Computed values

When Cd4Pt (Ccce) is calculated with SevenNet-l3i5 (machine-learned potential) (remark: doubtful), the conventional cell volume (20 atoms) is 506.5 Å³ and the volume per atom is 25.32 Å³.

We ran r²SCAN on V2ErCs3O8 (P-3m1) and found that its cell volume (14 atoms) is 267.0 Å³ and its volume per atom is 19.07 Å³.